Simulation summary

We ran r2SCAN on HgNa2O2 (space group I4/mmm) and found that its conventional cell volume (Z = 2) is 152.6 Å³. We ran PBE on rock-salt CaS (space group Fm-3m) and found that its conventional cell volume (Z = 4) is 186.4 Å³ and its volume per atom is 23.30 Å³. When Ga2TeS (space group Pmn21) is calculated with LDA, the conventional cell volume is 210.7 Å³ and the number of formula units Z is 2. We ran LDA on MgPb3Se2Te2 (space group Cmmm) and found that its conventional cell volume is 450.4 Å³ and its number of atoms in the cell is 16. We ran PBE on Mg2SrAs2 (space group P-3m1) and found that its conventional cell volume (Z = 1) is 127.3 Å³. When NbScBa2O6 (space group P4/mmm) is calculated with PBE, the conventional cell volume is 143.4 Å³, the number of formula units Z is 1 and the volume per atom is 14.34 Å³. When AuZrMg (space group P4/nmm) is calculated with HISS, the conventional cell volume is 121.7 Å³ and the number of formula units Z is 2. We ran r2SCAN on Y2NiZn (space group Amm2) and found that its conventional cell volume is 174.1 Å³ and its number of formula units Z is 2.